BaZn2Bi2 (space group Fmmm); MACE-MPA-0 (machine-learned potential); unit cell volume (20 atoms) 581.8 Å³
Nb₂InC MAX phase; PBEsol; unit cell volume 123.9 Å³; number of atoms in the cell 8
barium indium germanide (Ba₂In₇Ge) (space group P4̄m2); r2SCAN; cell volume (Z = 1) 296.8 Å³
Ba2SrSi3O9 (space group C2/c); r2SCAN; unit cell volume 983.4 Å³; number of formula units Z 4
Hg4Ag2Pd3 (space group Fmm2); PBEsol; unit cell volume (36 atoms) 632.1 Å³
La₈TiIr₂₄Al₁₅ intermetallic (space group Cmm2); r2SCAN; unit cell volume (Z = 2) 1687 Å³
rubidium magnesium silver telluride (RbMgAgTe₂) (space group Cmme); r2SCAN; cell volume V (Z = 4) 698.1 Å³
ruthenium cobalt nickel germanide (Ru₂CoNiGe₄) (space group Cm); PBEsol; conventional cell volume 223.1 Å³; number of atoms in the cell 16